According to r2SCAN meta-GGA, Mg$_{4}$IrPd$_{2}$ (No. 166) has a width of hyperbolic range of 0.00 eV and a mean interband ε2 from 800 to 2500 nm of 38. At the GGA-PBEsol level, GdZn$_{2}$Al$_{2}$ (No. 139) shows a calculated band gap of 0.00 eV. According to r2SCAN with spin–orbit coupling, TaFeP (No. 62) (remark: The undoped crystal's own electrons and holes change the coefficient by 10 μV/K or more up to 10²¹ per cm³ at 300 K, up to 10²¹ at 600 K and up to 10²¹ at 900 K, and the second set's often at heavier doping and lower temperature too. Those values, of which some even have their sign reversed, hang on the overlap, and on giving electrons and holes the same relaxation time. r2SCAN can close a real gap. HSE06 gives these bands no gap) has a undoped conductivity over relaxation time (c, 300 K) of 62 ×10¹⁸ per Ω m s, a undoped conductivity over relaxation time (c, 600 K) of 61 ×10¹⁸ per Ω m s and a undoped conductivity over relaxation time (c, 900 K) of 61 ×10¹⁸ per Ω m s. According to HSE06 with spin–orbit coupling, p-type carriers in YBiO$_{3}$ (No. 12) has a Seebeck coefficient at 900 K (doping 1e+18 per cm³) of 754 μV/K, a Seebeck coefficient at 900 K (doping 1e+19 per cm³) of 556 μV/K, a Seebeck coefficient at 900 K (doping 1e+20 per cm³) of 358 μV/K and a Seebeck coefficient at 900 K (doping 1e+21 per cm³) of 162 μV/K.